Au2CdSnS3Se in Cm
functional: hybrid DFT (HSE06)
unit cell volume (Z = 2): 412.7 Å³

MnS in P-3m1
functional: r2SCAN+rVV10
unit cell volume: 80.12 Å³
number of formula units Z: 2
volume per atom: 20.03 Å³

Al3PAs2 in Imm2
functional: PET-OMat-S (machine-learned potential)
unit cell volume (Z = 2): 271.2 Å³
volume per atom: 22.60 Å³

SbAs3 in R3
functional: r2SCAN+rVV10
unit cell volume (hexagonal axes): 308.5 Å³
number of formula units Z: 3
volume per atom: 25.71 Å³

RhSe2 in Pnnm
functional: DFT (r2SCAN)
unit cell volume: 115.7 Å³
number of formula units Z: 2

ZrTiSi2 in Pmmm
functional: PET-OMAD-S (machine-learned potential)
unit cell volume: 63.14 Å³
number of formula units Z: 1

Be2Si2P3As in C2
functional: PET-OMAD-S (machine-learned potential)
unit cell volume: 272.3 Å³
number of atoms in the cell: 16
volume per atom: 17.02 Å³

Tl4Nb2S11 in P-1
functional: rev-vdW-DF2
unit cell volume (Z = 2): 872.4 Å³
volume per atom: 25.66 Å³

Co2HfGe in Fm-3m
functional: DFT (r2SCAN)
unit cell volume (16 atoms): 215.7 Å³

Cs2Pd3Te4 in Fmmm
functional: r2SCAN+rVV10
unit cell volume: 1180 Å³
number of formula units Z: 4

C15 CaNi2
functional: DFT (r2SCAN)
unit cell volume (Z = 8): 361.0 Å³

Gd2NiRhB2N2 in P-4m2
functional: DFT (r2SCAN)
unit cell volume (8 atoms): 97.76 Å³